Calculated properties

LaBiCu2O2Te2 (P4mm) | DFT (PBEsol) | formation energy from the elements -1.23 eV atom⁻¹
Sc2FeCo (P4/mmm) | DFT-LDA (remark: doubtful: it includes the strain energy of another functional's geometry) | formation energy from the elements -0.25 eV atom⁻¹
Ba2LaTeO6 (I4/m) | r2SCAN meta-GGA | formation energy from the elements -2.57 eV atom⁻¹
YB2C2 (P4/mbm) | r2SCAN meta-GGA | formation energy from the elements -0.54 eV atom⁻¹